Computed values

AgMg₂InSe₄ (space group Cm)
functional: PBE
unit-cell volume (16 atoms): 447.2 Å³

BaMgS₂ (space group R3̄m)
functional: PW91
unit-cell volume (hexagonal axes, Z = 3): 299.0 Å³